First-principles data

LaBiMn<sub>2</sub>O<sub>6</sub> in No. 26 by r²SCAN+U => magnitude of the Mn spin magnetic moment with spin-orbit coupling 3.37 μB, net spin magnetisation including spin-orbit coupling 7.99 μB per formula unit
La<sub>2</sub>NiIr<sub>4</sub>Sb<sub>3</sub> in No. 115 by r²SCAN => magnitude of the Ni spin magnetic moment with spin-orbit coupling 0.67 μB
Fr2NaMo3F12 in R-3m by r²SCAN+U => magnitude of the Mo spin magnetic moment with spin-orbit coupling 1.69 μB, net spin magnetisation including spin-orbit coupling 8.99 μB per formula unit
Tl<sub>2</sub>NpO<sub>4</sub> in No. 139 by r²SCAN+U => magnitude of the Np spin magnetic moment with spin-orbit coupling 0.87 μB
RbLiPuCl<sub>5</sub> in No. 15 by r²SCAN+U => magnitude of the Pu spin magnetic moment with spin-orbit coupling 4.56 μB, net spin magnetisation including spin-orbit coupling 4.86 μB per formula unit
TiTaO<sub>4</sub> in No. 35 by r²SCAN+U => magnitude of the Ti spin magnetic moment with spin-orbit coupling 0.67 μB
RbNpSe<sub>2</sub> in No. 166 by r²SCAN+rVV10 => magnitude of the Np spin magnetic moment with spin-orbit coupling 3.62 μB, net spin magnetisation including spin-orbit coupling 3.88 μB per formula unit
Ra<sub>2</sub>Cu<sub>2</sub>Cm<sub>2</sub>Ti<sub>2</sub>O<sub>11</sub> in No. 123 by r²SCAN+U => magnitude of the Cu spin magnetic moment with spin-orbit coupling 0.57 μB